[r2SCAN+SOC] Zr3MoCo8 (#160): μ₀M_spin = 0.82 T
[r2SCAN+SOC] MgMnCu4In2 (P4/mmm): μ₀M_spin = 0.39 T
[r2SCAN+SOC] CaVNiP2 (I-4m2): μ₀M_spin = 0.15 T
[r2SCAN+SOC] CrFeNi2 (#119): μ₀M_spin = 0.10 T
[r2SCAN+SOC] Fe14CoNi (Cmmm): μ₀M_spin = 2.50 T
[r2SCAN+SOC] Fe2Ni9Al (#123): μ₀M_spin = 1.04 T
[r2SCAN+SOC] Y2Co3Al (#194): μ₀M_spin = 0.46 T
[r2SCAN+SOC] FeNi2Pd9 (#123): μ₀M_spin = 0.58 T
[r2SCAN+SOC] Ni4Pd2Pt3 (#12): μ₀M_spin = 0.51 T
[r2SCAN+SOC] FeNiZn2 (#123): μ₀M_spin = 0.61 T
[r2SCAN+SOC] Nb3Fe8Ga (#156): μ₀M_spin = 1.18 T
[r2SCAN+SOC] TaNbNi14 (#123): μ₀M_spin = 0.30 T